Crystal & Space group & Functional & Result \\
\hline
hexagonal VWC$_2$ & P$\bar{6}$m2, No. 187 & PET-OMAD-S (machine-learned potential) & unit-cell volume (4 atoms) 44.91 Å³; volume per atom 11.23 Å³ \\
tetragonal niobium digermanide & I4/mmm, No. 139 & r2SCAN & unit cell volume (Z = 2) 97.56 Å³ \\
NaCl-type lanthanum monophosphide & - & PBEsol & unit cell volume (8 atoms) 213.6 Å³; volume per atom 26.70 Å³ \\
trigonal ZrTiSe$_2$Te$_2$ & P$\bar{3}$m1, No. 164 & rev-vdW-DF2 & unit cell volume (6 atoms) 151.2 Å³ \\
tetragonal Ni$_2$AgAl$_3$ & P4/mmm, No. 123 & r2SCAN+rVV10 & cell volume (6 atoms) 78.50 Å³ \\
hexagonal-diamond Ge & P63/mmc & r2SCAN & volume of the unit cell 91.58 Å³; number of atoms in the cell 4 \\
cubic RhCu$_2$Al & F$\bar{4}$3m, No. 216 & HSE06 & cell volume 203.9 Å³; number of atoms in the cell 16 \\
HgAl2S4 & I-4 & HSEsol & cell volume V 308.7 Å³; number of atoms in the cell 14 \\
tetragonal BaLaCuO$_4$ & I4mm, No. 107 & MACE-MPA-0 (machine-learned potential) & cell volume (Z = 2) 205.2 Å³ \\
monoclinic GeSiO$_4$ & P2$_1$/c, No. 14 & rigid-ion Morse (force field) & unit-cell volume 106.5 Å³; number of formula units Z 2 \\
orthorhombic Ba$_3$PdGe$_2$ & Cmcm, No. 63 & r2SCAN & unit cell volume (24 atoms) 786.7 Å³; volume per atom 32.78 Å³ \\
orthorhombic LaAt$_3$ & Cmcm, No. 63 & rev-vdW-DF2 & volume of the conventional unit cell (Z = 4) 694.0 Å³ \\
hexagonal Hg$_3$AsS$_4$Cl & P6$_3$mc, No. 186 & optB86b-vdW & unit-cell volume (Z = 2) 438.1 Å³ \\
tetragonal vanadium antimonate & I4$_1$/a, No. 88 & r2SCAN & unit-cell volume (Z = 4) 288.0 Å³; volume per atom 12.00 Å³ \\
MnFe6Ga6 & Immm & PET-OMat-S (machine-learned potential) & unit-cell volume (Z = 2) 358.6 Å³ \\
trigonal MgZn$_3$SSe$_3$ & P3m1, No. 156 & PET-OMat-S (machine-learned potential) & cell volume 188.4 Å³; number of atoms in the cell 8 \\